Calculated properties

sodium iron arsenide Na₃FeAs₂ (space group Ibam, orthorhombic)
functional: HSE
calculated E_g: 1.32 eV

tetragonal LuVO₄ (110)/monoclinic ZrS₃ (001) heterojunction
functional: r²SCAN+rVV10 with HSE06 band edges
E_v(LuVO₄) - E_v(ZrS₃): -1.92 eV
E_c(LuVO₄) - E_c(ZrS₃): 0.53 eV

BaSrCrAmO6 (space group C2/c)
functional: HSE
calculated E_g: 1.75 eV

ZrTiAl2 (space group P4/mmm)
functional: r²SCAN
unscreened Drude plasma frequency ħω_p: 4.81 eV
minimum unscreened ħω_p over polarizations: 4.06 eV
lowest bulk plasmon energy: 16.63 eV
total solar absorptance of an opaque surface: 43 %
daylight transmittance of a 10 nm film: 29 %
bandwidth of hyperbolic dispersion: 0.00 eV

film of tetragonal Zr₃GeO₈ (001) on orthorhombic Ca₂Sn (100)
functional: r²SCAN+rVV10
W_sep: 1.68 J/m²
closest atomic contact across the interface: 2.20 Å
interfacial dipole shift: 2.05 eV

tungsten manganese boride WMn₂B₄ (space group Immm, orthorhombic)
functional: r²SCAN
unscreened Drude plasma frequency ħω_p: 4.67 eV
minimum unscreened ħω_p over polarizations: 4.20 eV
total solar absorptance of an opaque surface: 42 %
daylight transmittance of a 10 nm film: 22 %
bandwidth of hyperbolic dispersion: 0.00 eV
average interband dielectric loss factor ε″ over the 800–2500 nm band: 36

Li2Ba2RuO6 (space group C2/m)
functional: r²SCAN
J_s: 0.17 T
spin polarisation P(E_F): 100 %

film of a-Y₂O₃ on InAs
functional: r²SCAN with hybrid band edges
remark: a learned potential made the glass; this method failed its lab check
E_c(Y₂O₃) - E_c(InAs): 2.838 eV
E_v(InAs) - E_v(Y₂O₃): 2.389 eV

Pd-Cu-Zn compound Pd₄CuZn₃ (space group I4/mmm, tetragonal)
functional: r²SCAN
closest Pd–Zn contact distance: 2.60 Å
closest Pd–Cu contact distance: 2.61 Å

Zr-Ta-Nb compound ZrTa₅Nb₄ (space group P4/mmm, tetragonal)
functional: r²SCAN
optical dielectric constant (real part, 633 nm): -5.1
imaginary part of the dielectric constant at a wavelength of 633 nm: 11

palladium selenite (PdSeO₃) (space group P2₁/m, monoclinic)
functional: r²SCAN+rVV10 and r²SCAN
Fröhlich α (electrons): 1.52
electron polaron binding energy: 92 meV
hole polaron coupling constant (Froehlich alpha): 1.44
polaron binding energy for holes: 88 meV
polaronic hole mass: 2.8 mₑ

C₁₂H₁₄Cu₃N₁₆O₆ (space group P-1, triclinic)
functional: r²SCAN+rVV10
band gap pressure coefficient: -17.2 meV/GPa
calculated hydrostatic deformation potential of the gap (dE_g/dlnV): 0.26 eV
calculated a_V (lowest direct gap): 0.72 eV
log-log slope of magnetic moment versus volume: 0.04
K: 15.4 GPa

mercury zinc telluride HgZn₄Te₅ (space group R3m, rhombohedral)
functional: GGA-PBEsol
electron band mass: 0.05 mₑ

Ba-Sr-Ca-Ag compound Ba₂SrCaAg (space group P4/mmm, tetragonal)
functional: r²SCAN
bandwidth of hyperbolic dispersion: 0.00 eV
average interband dielectric loss factor ε″ over the 800–2500 nm band: 28

francium sodium aluminum fluoride Fr₂NaAlF₆ (space group R-3m, rhombohedral)
functional: r²SCAN
ab-plane hole mass: 12 mₑ
hole effective mass along [001]: 27 mₑ

Ba-Au-Sn-Bi compound Ba₂Au₃Sn₄Bi (space group P-4m2, tetragonal)
functional: r²SCAN
per-atom electron population of the occupied Sn(5p) states: 3.0
DOS-weighted average of E − E_F over occupied Sn 5p states: -2.90 eV
per-atom electron population of the occupied Bi(6s) states: 1.8
DOS-weighted average of E − E_F over occupied Bi 6s states: -11.46 eV
per-atom electron population of the occupied Bi(6p) states: 3.3
DOS-weighted average of E − E_F over occupied Bi 6p states: -3.72 eV

magnesium zirconium nitride Mg₄ZrN₄ (space group P-1, triclinic)
functional: r²SCAN
remark: without LO-TO splitting
highest Γ-point phonon frequency: 759 cm-1

cesium cerium telluride CsCeTe₂ (space group P6₃/mmc, hexagonal)
functional: r²SCAN+rVV10
remark: Two compounds that might be among its lowest competing phases, Cs3Ce11Te18 (structure by analogy, space group C2/m, with 32 atoms in its primitive cell) and CsCe3Te5 (structure by analogy, space group Pnma, with 36 atoms in its primitive cell), went uncalculated, so the energy above the hull may be too low
formation energy relative to the convex hull: 0.0 meV per atom

Rb2Pu2HfSe6 (space group C2/m)
functional: r²SCAN+rVV10
V_zz(Rb): -4.51 ×10²¹ V/m²
rubidium electric field gradient (EFG) asymmetry parameter: 0.21
size of the Rb NMR quadrupolar coupling C_Q: 14.6 MHz
maximum rubidium nuclear quadrupole resonance (NQR) frequency: 7.34 MHz
V_zz(Hf): 2.08 ×10²¹ V/m²
hafnium electric field gradient (EFG) asymmetry parameter: 0.36

strontium lanthanum bismuth sulfide SrLaBi₂S₆ (space group P2₁/c, monoclinic)
functional: r²SCAN+rVV10
K: 53.1 GPa

Be₂Sn₂AsP₃ (space group C2, monoclinic), P-site Te
functional: a hydrogen-like model (on r²SCAN's band mass)
remark: a hydrogen-like estimate
donor level below the CBM (HSE06): 0.03 eV
HSE06 depth of the defect's deepest level from the nearer band edge: 0.03 eV

rubidium lead thorium selenide Rb₂PbThSe₄ (space group P2/m, monoclinic), T = 300 K
functional: r²SCAN+rVV10
lattice thermal conductivity along the a axis: 1.5 W m⁻¹ K⁻¹
lattice thermal conductivity along the b axis: 1.6 W m⁻¹ K⁻¹
κ_ph ∥ c: 1.1 W m⁻¹ K⁻¹

titanium niobium carbide Ti₄NbC₄ (space group I4/m, tetragonal), (110) facet, half a plane of Nb termination above TiC
functional: r²SCAN
Δz of surface Nb (positive away from the slab center): -0.18 Å

MnZrS4 (space group P2/m)
functional: r²SCAN+rVV10
average volume of manganese atoms by Bader partitioning: 9.3 Å³
average volume of zirconium atoms by Bader partitioning: 12.1 Å³
average volume of sulfur atoms by Bader partitioning: 25.3 Å³